DFT-r2SCAN predicts that CuB4O7 in Cmcm has a distance to the convex hull of 25 meV/atom, a cohesive energy of 6.30 eV/atom and a mass density of 4.07 g/cm³. r2SCAN+rVV10 gives HgScCl3 in R-3 a distance to the convex hull of 91 meV/atom, a cohesive energy of 3.70 eV/atom, a mass density of 3.83 g/cm³ and an energy of formation including the spin-orbit interaction of -1.900 eV/atom. r2SCAN+rVV10 predicts that MnC12N4H8Se2Cl2 in P-1 has a distance to the convex hull of 302 meV/atom, a cohesive energy of 4.96 eV/atom and a mass density of 2.34 g/cm³. r2SCAN+rVV10 predicts that K2Tl3InI6 in C2/m has a distance to the convex hull of 24 meV/atom, a cohesive energy of 2.68 eV/atom, a mass density of 5.14 g/cm³ and an energy of formation including the spin-orbit interaction of -0.939 eV/atom. r2SCAN+U+rVV10 gives MgMn3I8 in R-3m a distance to the convex hull of 0.0 meV/atom, a mass density of 4.89 g/cm³ and an energy of formation including the spin-orbit interaction of -0.923 eV/atom. r2SCAN+rVV10 predicts that Rb3Ca2PaTe6 in C2/m has a distance to the convex hull of 0.0 meV/atom, a cohesive energy of 3.89 eV/atom, a mass density of 4.88 g/cm³ and an energy of formation including the spin-orbit interaction of -1.490 eV/atom. DFT-r2SCAN gives discandium carbide in Pnnm a distance to the convex hull of 92 meV/atom, a cohesive energy of 5.71 eV/atom and a mass density of 3.32 g/cm³. r2SCAN+U predicts that Fe2Si2O7 in P2_1/c has a distance to the convex hull of 124 meV/atom and a mass density of 2.80 g/cm³. DFT-r2SCAN predicts that BaPd2F8 in C2/m has a distance to the convex hull of 106 meV/atom, a cohesive energy of 3.75 eV/atom and a mass density of 4.81 g/cm³. r2SCAN+rVV10 gives Fr2CuTaS4 in Fddd a distance to the convex hull of 0.0 meV/atom, a mass density of 5.48 g/cm³ and an energy of formation including the spin-orbit interaction of -1.279 eV/atom. DFT-r2SCAN gives LaAlF6 in Fm-3m a distance to the convex hull of 88 meV/atom, a cohesive energy of 5.70 eV/atom and a mass density of 3.27 g/cm³. DFT-r2SCAN predicts that Rb4Bi2O5 in Cm has a distance to the convex hull of 30 meV/atom, a cohesive energy of 3.42 eV/atom, a mass density of 5.15 g/cm³ and an energy of formation including the spin-orbit interaction of -1.384 eV/atom. DFT-r2SCAN gives CeCuS2 in P2_1/c a distance to the convex hull of 8 meV/atom, a cohesive energy of 5.08 eV/atom and a mass density of 5.50 g/cm³. DFT-r2SCAN gives MgZr2O5 in Cmcm a distance to the convex hull of 54 meV/atom, a cohesive energy of 6.91 eV/atom and a mass density of 4.42 g/cm³. r2SCAN+rVV10 predicts that Rb2CdAsH in P2_1/m has a distance to the convex hull of 31 meV/atom, a cohesive energy of 2.08 eV/atom and a mass density of 3.99 g/cm³. r2SCAN+rVV10 gives Tl4Ce3S8 in R-3m a distance to the convex hull of 133 meV/atom, a cohesive energy of 4.44 eV/atom, a mass density of 5.42 g/cm³ and an energy of formation including the spin-orbit interaction of -1.271 eV/atom. r2SCAN+U gives Cs3UBr6 in P2_1/c a distance to the convex hull of 19 meV/atom and a mass density of 4.02 g/cm³. r2SCAN+rVV10 gives NaPaS3 in R-3 a distance to the convex hull of 18 meV/atom, a cohesive energy of 5.16 eV/atom, a mass density of 4.48 g/cm³ and an energy of formation including the spin-orbit interaction of -1.727 eV/atom. r2SCAN+rVV10 gives KNaAgP in P21/m a distance to the convex hull of 18 meV/atom, a cohesive energy of 2.60 eV/atom and a mass density of 3.42 g/cm³. DFT-r2SCAN predicts that Gd5O4(TeO3)2Br3 in C2/m has a distance to the convex hull of 0.0 meV/atom, a cohesive energy of 5.62 eV/atom, a mass density of 6.65 g/cm³ and an energy of formation including the spin-orbit interaction of -2.759 eV/atom. DFT-r2SCAN predicts that CoAsTe in Pbca has a distance to the convex hull of 0.0 meV/atom, a cohesive energy of 3.51 eV/atom, a mass density of 7.96 g/cm³ and an energy of formation including the spin-orbit interaction of -0.218 eV/atom. r2SCAN+rVV10 gives C14H14N2O6Sn in C2/c a distance to the convex hull of 212 meV/atom, a cohesive energy of 4.99 eV/atom, a mass density of 1.96 g/cm³ and an energy of formation including the spin-orbit interaction of -0.374 eV/atom. r2SCAN+rVV10 predicts that C12H5Cl2N5O7 in P-1 has a distance to the convex hull of 626 meV/atom, a cohesive energy of 4.89 eV/atom and a mass density of 1.94 g/cm³. r2SCAN+rVV10 predicts that C11H12N4O in P-1 has a distance to the convex hull of 188 meV/atom, a cohesive energy of 4.93 eV/atom and a mass density of 1.44 g/cm³. DFT-r2SCAN gives armstrongite (CaZrSi6O15·2H2O) a distance to the convex hull of 8 meV/atom, a cohesive energy of 5.95 eV/atom and a mass density of 2.56 g/cm³. r2SCAN+rVV10 gives C10H20F2N2O2Si2 in P21/c a distance to the convex hull of 235 meV/atom, a cohesive energy of 4.44 eV/atom and a mass density of 1.43 g/cm³. DFT-r2SCAN gives Ca3Ir(CN)3 in P63/m a distance to the convex hull of 13 meV/atom, a cohesive energy of 5.81 eV/atom, a mass density of 4.03 g/cm³ and an energy of formation including the spin-orbit interaction of -0.752 eV/atom. r2SCAN+rVV10 gives Rb2BaO2 in P-3m1 a distance to the convex hull of 48 meV/atom, a cohesive energy of 3.68 eV/atom and a mass density of 4.67 g/cm³. r2SCAN+rVV10 gives Sr2B2S5 in P1 a distance to the convex hull of 80 meV/atom, a cohesive energy of 4.89 eV/atom and a mass density of 2.66 g/cm³. DFT-r2SCAN gives Li7Cu2N3 in R-3m a distance to the convex hull of 11 meV/atom, a cohesive energy of 3.16 eV/atom and a mass density of 2.82 g/cm³. DFT-r2SCAN predicts that BaNdInO4 in P2_1/c (remark: 4f levels left out) has a distance to the convex hull of 0.0 meV/atom and a mass density of 6.83 g/cm³. r2SCAN+rVV10 gives Y3GaTe6 in Cmc2_1 a distance to the convex hull of 48 meV/atom, a cohesive energy of 4.42 eV/atom, a mass density of 5.70 g/cm³ and an energy of formation including the spin-orbit interaction of -1.302 eV/atom.